Simulation summary

| Formula | Space group | Method | Atomic volume [Å^3/atom] |
|---|---|---|---|
| Al(H₂PO₂)₃ | C2/c, no. 15 | r2SCAN meta-GGA | 10.9 |
| Cs₃KTh₂Te₆ | C2/m, no. 12 | r²SCAN+rVV10 | 43.4 |
| V₂Pd₄Au₃ | C2/m, no. 12 | r2SCAN meta-GGA | 15.6 |
| Ir₂ZnAl₈ | C2/m, no. 12 | r2SCAN meta-GGA | 15.3 |